DFT results

Calculations on double perovskite Ca2IrMgO6 with r2SCAN shifted to the HSE06 gap yield a calculated absorption onset relative to the band gap of 0.41 eV, an optical absorption edge at 10 μm⁻¹ (direct transitions only) of 2.26 eV, a linear absorption coefficient (direct transitions, 589 nm) of 1.9 per μm and an ideal solar cell efficiency for a 0.5 μm thick absorber with direct absorption only of 18.5 %. Calculations on orthorhombic Au4CdK2S4 (Ibam) with r2SCAN yield a heat capacity per unit mass at constant volume and 298 K of 0.232 J/(g K).